With PBE, we obtain for orthorhombic CsAuS (space group Cmcm) a unit cell volume (Z = 4) of 436.4 Å³. Calculations on orthorhombic Al(SO4)F (space group Pnma) with HSE06 yield a unit cell volume (Z = 4) of 303.5 Å³ and a volume per atom of 10.84 Å³. Calculations on Hf3ScP4 (space group P3m1) with BEEF-vdW yield a unit cell volume of 145.9 Å³, a number of formula units Z of 1 and a volume per atom of 18.23 Å³. Calculations on orthorhombic Ti2Ru2C3N (space group Cmmm) with r2SCAN yield a unit cell volume (Z = 2) of 161.8 Å³ and a volume per atom of 10.12 Å³. Calculations on SrSi2 (space group P6/mmm) with r2SCAN yield a unit cell volume of 68.28 Å³ and a number of atoms in the cell of 3. Calculations on tetragonal FeIrAl2 (space group P4/mmm) with r2SCAN yield a unit cell volume of 52.16 Å³, a number of atoms in the cell of 4 and a volume per atom of 13.04 Å³. Calculations on cubic PTO (space group Pm-3m) with PBE yield a unit cell volume of 62.56 Å³ and a number of formula units Z of 1. Calculations on tetragonal Y2CoPtGa4Al8 (space group I4/mmm) with r2SCAN yield a unit cell volume (32 atoms) of 563.6 Å³. With r2SCAN+rVV10, we obtain for InSeF (space group P3m1) a unit cell volume (Z = 1) of 61.11 Å³. Calculations on BeO (space group P42/mnm) with PET-MAD-S 1.6 (machine-learned potential) yield a unit cell volume (Z = 4) of 56.76 Å³. With r2SCAN, we obtain for CrNiCo4Al2 (space group R-3m) a unit cell volume (hexagonal axes) of 269.7 Å³, a number of formula units Z of 3 and a volume per atom of 11.24 Å³. With r2SCAN, we obtain for monoclinic Cu4SiGeSe6 (space group Cm) a unit cell volume of 507.9 Å³ and a number of formula units Z of 2.